{"formula": "intermetallic CoTl2", "sg": "Fddd", "xc": "DFT (PBEsol)", "unit cell volume [Å³]": 923.0, "number of atoms in the cell": 48, "volume per atom [Å³]": 19.23}
{"formula": "ordered CoSi0.5Ge0.5", "sg": "P4/mmm", "xc": "PET-OMat-S (machine-learned potential)", "volume of the conventional unit cell [Å³]": 46.62, "number of atoms in the cell": 4, "volume per atom [Å³]": 11.66}
{"formula": "thallium silver scandium bromide TlAgScBr6", "sg": "C2", "xc": "r2SCAN+rVV10", "unit-cell volume (Z = 2) [Å³]": 574.7}
{"formula": "HgZnSSe", "sg": "R3m", "xc": "PET-OMAD-S (machine-learned potential)", "unit cell volume (hexagonal axes) [Å³]": 284.3, "number of formula units Z": 3}
{"formula": "dysprosium manganese copper phosphide Dy2Mn3Cu9P7", "sg": "P-6", "xc": "DFT (r2SCAN)", "unit cell volume (Z = 1) [Å³]": 296.1}
{"formula": "spinel CdAl2O4", "sg": "Fd-3m", "xc": "DFT (r2SCAN)", "unit cell volume [Å³]": 586.3, "number of formula units Z": 8, "volume per atom [Å³]": 10.47}
{"formula": "intermetallic Pt3Zn", "sg": "P4/mmm", "xc": "hybrid DFT (HSE06)", "conventional cell volume [Å³]": 58.83, "number of formula units Z": 1}
{"formula": "barium bismuth telluride BaBiTe3", "sg": "P4/nmm", "xc": "r2SCAN+rVV10", "cell volume (Z = 2) [Å³]": 358.8}
{"formula": "Hg2GeTe4", "sg": "I-42m", "xc": "hybrid DFT (HSE06)", "unit cell volume (Z = 2) [Å³]": 493.2, "volume per atom [Å³]": 35.23}
{"formula": "intermetallic Ni3AgSn3", "sg": "Cm", "xc": "DFT (PBEsol)", "volume of the conventional unit cell (Z = 2) [Å³]": 235.7}
{"formula": "gadolinium cobalt silicide Gd2Co3Si5", "sg": "Ibam", "xc": "DFT (r2SCAN)", "unit cell volume [Å³]": 594.4, "number of atoms in the cell": 40}
{"formula": "osmium iron phosphide OsFeP4", "sg": "P2/m", "xc": "SevenNet-0 (machine-learned potential)", "unit-cell volume [Å³]": 83.18, "number of atoms in the cell": 6}
{"formula": "BaZr(BO3)2", "sg": "R-3", "xc": "DFT (r2SCAN)", "volume of the unit cell (hexagonal axes, 30 atoms) [Å³]": 394.5}
{"formula": "intermetallic RuCuZn2", "sg": "P4/mmm", "xc": "DFT (PBEsol)", "conventional cell volume [Å³]": 51.14, "number of atoms in the cell": 4, "volume per atom [Å³]": 12.78}
{"formula": "Na2CdGe2S6", "sg": "Cc", "xc": "RPBE", "remark": "it relaxed far from the starting structure", "unit cell volume (44 atoms) [Å³]": 1269}
{"formula": "Th2Zn17", "sg": "R-3m", "xc": "MACE-MPA-0 (machine-learned potential)", "unit cell volume (hexagonal axes, Z = 3) [Å³]": 944.6}